{"compound": "CuMnOSe", "space_group": "P4/nmm", "method": "r²SCAN", "largest spin moment within a sphere [μB]": 4.39}
{"compound": "trigonal Ta3NaK2O9", "space_group": "P-3m1, no. 164", "system": "-0.8% biaxial strain in the (0001) plane", "method": "MACE-MPA-0 (machine-learned potential)", "energy relative to the unstrained cell [meV/atom]": 1.654, "mean in-plane stress, positive in tension [GPa]": -2.573}
{"compound": "tetragonal PdTiZr", "space_group": "P4/nmm, no. 129", "system": "-0.8% biaxial strain in the (001) plane", "method": "r²SCAN", "lowest optical phonon at the zone centre (negative if imaginary) [cm⁻¹]": 81.97}
{"compound": "amorphous Ge42As27Se31", "method": "r²SCAN+rVV10", "remark": "a learned potential made the glass", "density [g/cm³]": 4.84}
{"compound": "monoclinic C5H10ClN3", "space_group": "P21/c, no. 14", "method": "HSE06", "computed least direct gap [eV]": 5.97, "computed band gap with spin-orbit coupling [eV]": 5.55}
{"compound": "Nb(110) on Ta-ended Ta2N(10−11) (ε-Fe2N structure)", "method": "r²SCAN+rVV10", "work of separation [J/m²]": 4.55, "work of adhesion (at most twice the metal's surface energy) [J/m²]": 4.55, "contact angle [degrees]": 33, "spacing [Å]": 1.56}
{"compound": "Ti2N (110) [P42/mnm] on a Mo3Si (111) [Pm-3n] substrate", "method": "r²SCAN+rVV10", "work of separation [J/m²]": 4.94, "shortest distance across [Å]": 2.42, "contact potential [eV]": -0.583}
{"compound": "amorphous B15C11N28Si46 (mass density 2.865 g cm⁻³)", "method": "r²SCAN+rVV10", "remark": "a learned potential made the glass", "Cahill-Pohl minimum thermal conductivity at 300 K [W/(m K)]": 1.6, "Cahill-Pohl minimum thermal conductivity at high temperature [W/(m K)]": 2.4, "longitudinal speed of sound [km/s]": 10.0, "transverse speed of sound [km/s]": 5.77}
{"compound": "ThN (111) [Fm-3m] on a GaN (0001)A [P63mc] substrate", "method": "r²SCAN+rVV10", "shortest distance across [Å]": 2.28, "interface dipole [eV]": -2.31}
{"compound": "trigonal RhAgS2", "space_group": "P-3m1, no. 164", "method": "PBEsol", "remark": "without LO-TO splitting", "top optical phonon [cm⁻¹]": 300}
{"compound": "trigonal TiZr3As2P2", "space_group": "P3m1, no. 156", "method": "r²SCAN", "plasma frequency [eV]": 2.75, "rms Fermi velocity [×10⁵ m/s]": 4.18, "resistivity times mean free path [×10⁻¹⁶ Ω m²]": 29.6, "lowest plasma frequency [eV]": 2.02, "highest plasma frequency [eV]": 3.06, "resistivity times mean free path along best axis [×10⁻¹⁶ Ω m²]": 24.7}
{"compound": "monoclinic Pt2BaGe2", "space_group": "C2/m, no. 12", "method": "r²SCAN", "electrons per atom (filled shells, Ba 5p)": 6.0, "band centre from the Fermi level (filled shells, Ba 5p) [eV]": -13.84, "electrons per atom (filled shells, Pt 5d)": 9.0, "band centre from the Fermi level (filled shells, Pt 5d) [eV]": -3.69, "electrons per atom (filled shells, Ge 4s)": 1.6, "band centre from the Fermi level (filled shells, Ge 4s) [eV]": -8.59}
{"compound": "tetragonal Pd6MnNb", "space_group": "P4/mmm, no. 123", "method": "r²SCAN", "net moment [μB per atom]": 0.58}
{"compound": "orthorhombic MoScSi", "space_group": "Pnma, no. 62", "method": "r²SCAN", "bulk modulus [GPa]": 150}
{"compound": "monoclinic CrAgNa2Cl6", "space_group": "P21/c, no. 14", "method": "r²SCAN+U", "site moments (Cr) [μB]": 2.78}
{"compound": "cubic ZnSO4", "space_group": "F-43m, no. 216", "method": "r²SCAN", "bulk over shear modulus": 8.22, "longitudinal sound speed [km/s]": 6.35, "transverse sound speed [km/s]": 2.05, "mean sound speed [km/s]": 2.34, "Debye temperature [K]": 258, "minimum lattice thermal conductivity [W/(m K)]": 0.80}